{"formula": "orthorhombic Ga3Sb2As", "sg": "No. 36", "xc": "r2SCAN+rVV10", "cell volume [Å³]": 631.2, "number of formula units Z": 4}
{"formula": "hexagonal AgCu5", "sg": "No. 189", "xc": "EAM (force field)", "cell volume [Å³]": 78.11, "number of formula units Z": 1}
{"formula": "tetragonal PdCuIn4", "sg": "No. 123", "xc": "r2SCAN+rVV10", "cell volume [Å³]": 125.9, "number of formula units Z": 1}
{"formula": "monoclinic Pt8Pd3Au", "sg": "No. 12", "xc": "MACE-MPA-0 (machine-learned potential)", "cell volume (Z = 2) [Å³]": 378.6, "volume per atom [Å³]": 15.78}
{"formula": "hexagonal CsCeSeS", "sg": "No. 187", "xc": "r2SCAN+rVV10", "cell volume [Å³]": 264.5, "number of formula units Z": 2}
{"formula": "MnCoPt2", "sg": "Pmmm", "xc": "PBEsol", "cell volume (Z = 1) [Å³]": 53.29}
{"formula": "orthorhombic TaMoCN", "sg": "No. 25", "xc": "SevenNet-0 (machine-learned potential)", "cell volume (4 atoms) [Å³]": 43.65}
{"formula": "WTiS2Se2", "sg": "R3m", "xc": "LDA", "cell volume (hexagonal axes) [Å³]": 332.6, "number of formula units Z": 3}